rocksalt CsF (No. 225) by DFT-PBE -> unit-cell volume (8 atoms) 229.1 Å³, volume per atom 28.64 Å³
Al2SbAs (P-4m2) by DFT-PBE -> unit-cell volume 106.8 Å³, number of formula units Z 1